Calculated properties

At the DFT (r2SCAN) level, ScCoP in Pnma shows a cell volume V of 164.2 Å³ and a number of atoms in the cell of 12.
According to DFT-PBEsol, Cr2W in Fmmm has a cell volume V (12 atoms) of 153.1 Å³.
According to DFT-PBEsol, MgCdTe2 in I-42d has a cell volume V of 540.6 Å³, a number of formula units Z of 4 and a volume per atom of 33.79 Å³.
According to DFT-PBEsol, Li2BiNbO6 in R-3 has a cell volume V (hexagonal axes) of 342.3 Å³ and a number of formula units Z of 3.